BaYAuTe3 (C2/m, #12)
functional: r2SCAN+rVV10
occupied Te 5s band centre relative to the VBM: -11.00 eV
Te 5p orbital occupancy per atom: 4.9
occupied Te 5p band centre relative to the VBM: -2.51 eV

Ag2HgSiSe3S (Cm, #8)
functional: r2SCAN+rVV10
occupied Se 4p band centre relative to the VBM: -3.03 eV
S 3p orbital occupancy per atom: 4.8
occupied S 3p band centre relative to the VBM: -3.34 eV

KNaPb2As2 (P3m1)
functional: r2SCAN+rVV10
occupied As 4s band centre relative to the VBM: -10.38 eV
As 4p orbital occupancy per atom: 3.8
occupied As 4p band centre relative to the VBM: -2.27 eV

Cs2SrGeCl6 (Fm-3m, #225)
functional: r2SCAN+rVV10
occupied Cl 3p band centre relative to the VBM: -2.29 eV

Zn3In2Te6 (R3, #146)
functional: r2SCAN+rVV10
occupied Te 5s band centre relative to the VBM: -10.96 eV
Te 5p orbital occupancy per atom: 4.7
occupied Te 5p band centre relative to the VBM: -2.34 eV

KIn5S8 (C2/m, #12)
functional: r²SCAN
occupied S 3p band centre relative to the VBM: -1.92 eV

Tl2MnSnTe4 (I-42m)
functional: r2SCAN+rVV10
occupied Sn 5s band centre relative to the VBM: -7.99 eV
Sn 5p orbital occupancy per atom: 2.3
Te 5s orbital occupancy per atom: 1.8
occupied Te 5s band centre relative to the VBM: -10.79 eV
Te 5p orbital occupancy per atom: 4.4
occupied Te 5p band centre relative to the VBM: -2.14 eV

Cs3GeSe3 (C2/m)
functional: r2SCAN+rVV10
occupied Se 4p band centre relative to the VBM: -1.28 eV

Ge3VCl9 (Cc)
functional: r2SCAN+U+rVV10
occupied Cl 3p band centre relative to the VBM: -2.85 eV

BaCeAuSe3 (Cmcm)
functional: r2SCAN+rVV10
occupied Au 5d band centre relative to the VBM: -4.51 eV
Se 4p orbital occupancy per atom: 4.8
occupied Se 4p band centre relative to the VBM: -3.15 eV

Ca2GeAs2 (P2_1/c, #14)
functional: r²SCAN
occupied As 4p band centre relative to the VBM: -2.03 eV

Tl2AgPbBr5 (Cmc2_1, #36)
functional: r2SCAN+rVV10
occupied Pb 6s band centre relative to the VBM: -6.75 eV
Pb 6p orbital occupancy per atom: 1.4
Br 4p orbital occupancy per atom: 5.4
occupied Br 4p band centre relative to the VBM: -1.97 eV

Rb3AgPu2Se6 (C2/m, #12)
functional: r2SCAN+rVV10
occupied Pu 5f band centre relative to the VBM: -1.37 eV
Se 4p orbital occupancy per atom: 4.7
occupied Se 4p band centre relative to the VBM: -1.76 eV

RbCuThTe3 (Cmcm, #63)
functional: r2SCAN+rVV10
occupied Th 5f band centre relative to the VBM: -1.18 eV
Te 5s orbital occupancy per atom: 1.7
occupied Te 5s band centre relative to the VBM: -10.47 eV
Te 5p orbital occupancy per atom: 4.6
occupied Te 5p band centre relative to the VBM: -2.09 eV

RbPtPaS3 (Cmcm, #63)
functional: r2SCAN+rVV10
occupied Pa 5f band centre relative to the VBM: -1.91 eV
S 3p orbital occupancy per atom: 4.5
occupied S 3p band centre relative to the VBM: -3.86 eV

RbCaInCl6 (P-31c)
functional: r2SCAN+rVV10
occupied Cl 3p band centre relative to the VBM: -0.83 eV

RbNa2BiCl6 (R3, #146)
functional: r2SCAN+rVV10
occupied Cl 3p band centre relative to the VBM: -1.32 eV